Simulation summary

Task: estimate the GGA-PBEsol result for K3Sc3Se2STe3 (Cm) (+1.6% uniaxial strain along [100]).
Answer: calculated minimum direct energy gap 1.243 eV

Task: estimate the SCAN result for the LiO$_{2}$ (001) surface (Pbca, orthorhombic) (film thickness 11.0 Å) (remark: doubtful: it includes the strain energy of another functional's geometry).
Answer: γ$_{surf}$ 0.4 J m⁻²